DFT results

Compound & Symmetry & Functional & Reflectance (λ = 450 nm) [%] & Reflectance (λ = 550 nm) [%] & Reflectance (λ = 633 nm) [%] & Reflectance (λ = 650 nm) [%] \\
\hline
HfGeAs & P4/nmm & r²SCAN & 47 & 48 & 44 & 44 \\
MgHfZnGa & Pmmm & r²SCAN & 52 & 51 & 52 & 52 \\
La₆Ru₂PdBr₃ & C2/m & r²SCAN+rVV10 & 39 & 35 & 39 & 38 \\
NbIn & I4/mmm & r²SCAN & 55 & 52 & 55 & 54 \\
Ta₄AuSiC₂ & P6̄m2 & r²SCAN & 48 & 52 & 54 & 56 \\
Y2Pd3AlSi4 & P-4m2 & r²SCAN & 46 & 49 & 47 & 47 \\
YCo₂SiB & I4mm & r²SCAN & 42 & 43 & 52 & 52 \\
Ca₃Ni₂Sn₃ & C2/m & r²SCAN & 41 & 49 & 53 & 55 \\
Y₆SbTe₃Se₂ & C2/m & r²SCAN+rVV10 & 21 & 21 & 31 & 37 \\
La₂Bi₂O₇ & Fd3̄m & r²SCAN & 17 & 20 & 15 & 14 \\
V4Mo2Al3C3 & C2/c & r²SCAN & 50 & 42 & 44 & 46 \\
Sc₂Mg₃Ru & P4/mmm & r²SCAN & 58 & 65 & 68 & 69 \\
ordered Mg₀.₅Zn₂.₅Au₂ & C2/m & r²SCAN & 78 & 76 & 77 & 77 \\
Na₃Sr₂YbBiAs₂ & Amm2 & r²SCAN+rVV10 & 39 & 34 & 32 & 31 \\
SrLaPd₂As₂ & P3̄m1 & r²SCAN & 31 & 37 & 38 & 40 \\
Zr₂RuAg & P4/mmm & r²SCAN & 44 & 49 & 54 & 56 \\
Y₈AuGe₃Te₄ & R3̄m & r²SCAN+rVV10 & 35 & 35 & 37 & 37 \\
ordered Ba₀.₅Ca₀.₅Au₂In & R3̄m & r²SCAN & 43 & 66 & 69 & 70 \\
Ba₃Au₂Si₄ & C2/m & r²SCAN & 36 & 33 & 41 & 42 \\
TiNbZnSn & Pmmm & r²SCAN & 46 & 48 & 50 & 51 \\
Y₅Ni₂Cu & I4/mcm & r²SCAN & 51 & 56 & 57 & 58 \\
Zr₂Mo & Cmcm & r²SCAN & 53 & 53 & 56 & 56 \\
RuRh₂IrGa₄ & R3̄m & r²SCAN & 47 & 48 & 48 & 48 \\
Zr₂PTe & P6₃/mmc & r²SCAN & 36 & 40 & 41 & 43 \\
Ca₂Cu₁₇ & R3̄m & r²SCAN & 57 & 59 & 68 & 71 \\
La₃Rh₄Sb₄ & Immm & r²SCAN & 48 & 45 & 50 & 49 \\
CsCl-type SnTe & - & r²SCAN+rVV10 & 70 & 57 & 45 & 43 \\
Sc₂GaB₂ & Cmmm & r²SCAN & 44 & 42 & 42 & 42 \\
ZrAg₂Zn & P4mm & r²SCAN & 49 & 58 & 64 & 65 \\